Simulation summary

## CrMnNi6 in P4/mmm
r2SCAN results
bulk modulus: 195 GPa

## Cu2Al2TeSe3 in C2
r2SCAN shifted to the HSE06 gap results
refractive index at 589 nm (at 16° from c): 2.84
refractive index at 589 nm (along b): 2.86
refractive index at 589 nm (at 43° from a): 2.91

## LaIrPtIn5 in Imm2
r2SCAN results
states at the Fermi level: 0.29 per eV per atom

## melt-quenched amorphous zirconium hafnium lanthanum oxynitride (Hf/(Zr+Hf+La) = 0.4, La/(Zr+Hf+La) = 0.07, N/(N+O) = 0.5)
r2SCAN+rVV10 results
remark: a learned potential made the glass
electronic dielectric constant: 6.40
static dielectric constant: 30.8

## HfTiZr2O2 in P1, at 4.5 GPa
r2SCAN results
volume: 14.6 Å³/atom

## BaAg2CrS4 in I-42m
r2SCAN results
nearest neighbours (Cr–S): 2.19 Å
nearest neighbours (Ag–S): 2.58 Å
nearest neighbours (Ba–S): 3.24 Å

## LuTaO4 in P2/c
G0W0 with the Bethe-Salpeter equation (from r2SCAN) results
remark: estimated for the indirect exciton, with the direct one at 5.65 eV
theoretical optical gap by G0W0 and the Bethe-Salpeter equation: 5.47 eV

## La2CoCuGe4 in Amm2
r2SCAN results
states at the Fermi level per eV per atom of its element (La 5d): 0.43
states at the Fermi level per eV per atom of its element (La 4f): 0.090
states at the Fermi level per eV per atom of its element (Co 3d): 0.90
states at the Fermi level per eV per atom of its element (Cu 3d): 0.11
states at the Fermi level per eV per atom of its element (Ge 4s): 0.037
states at the Fermi level per eV per atom of its element (Ge 4p): 0.24

## Ca2AgGe in P4/mmm
r2SCAN results
absorption of a small sphere in water (400 to 700 nm): 28 μm²/μm³
absorption of a small sphere in water (700 to 1350 nm): 4.9 μm²/μm³

## V4WAl in P4/mmm
HSE06 results
density of states within about 0.4 eV of the Fermi level: 0.610 states/eV per atom

## CaNi2Si2 in I4/mmm
r2SCAN results
highest phonon energy: 44 meV

## Rb2OsBrCl6 in P-1
r2SCAN+rVV10 shifted to the HSE06 gap results
theoretical onset above band gap: 0.00 eV
onset of direct absorption at 10 per μm: 0.93 eV
direct absorption at 589 nm: 18 per μm
efficiency of an ideal solar cell 0.5 μm thick by direct absorption: 26.4 %